DFT results

crystal; symmetry; method; remark; result
SmPtAl; Pnma; r2SCAN; 4f levels left out; "energy above hull 0.0 meV/atom; states at Fermi level 0.56 per eV per atom; unenhanced Sommerfeld coefficient 3.96 mJ/(mol K²); density 10.14 g/cm³; formation energy with spin-orbit coupling -1.182 eV/atom"
Ni₂Pt₈Cu; C2/m; r2SCAN; -; "energy above hull 26 meV/atom; cohesive energy 5.43 eV/atom; states at Fermi level 0.85 per eV per atom; unenhanced Sommerfeld coefficient 22.0 mJ/(mol K²); density 18.4 g/cm³; formation energy with spin-orbit coupling -0.085 eV/atom"